Calculated properties

r2SCAN gives the gadolinium tantalum oxide GdTa7O19 [No. 188] (absolute temperature 300 K) a median mean free path (MFP) of heat-conducting phonons of 8.6 nm, a median group velocity vg of the heat carriers of 2.7 km s⁻¹ and a median relaxation time τ of the heat carriers of 4.2 ps.
r2SCAN gives IrAsTe [No. 198] (absolute temperature 600 K) a median mean free path (MFP) of heat-conducting phonons of 60 nm, a median group velocity vg of the heat carriers of 2.7 km s⁻¹ and a median relaxation time τ of the heat carriers of 19 ps.
r2SCAN+U predicts that the strontium iron oxide Sr3Fe2O5 [No. 71] (absolute temperature 300 K) has a median mean free path (MFP) of heat-conducting phonons of 21 nm, a median group velocity vg of the heat carriers of 3.3 km s⁻¹ and a median relaxation time τ of the heat carriers of 5.7 ps.
r2SCAN+rVV10 gives KLaSiS4 [P21] (at 300 K) a median mean free path (MFP) of heat-conducting phonons of 10 nm, a median group velocity vg of the heat carriers of 1.9 km s⁻¹ and a median relaxation time τ of the heat carriers of 4.4 ps.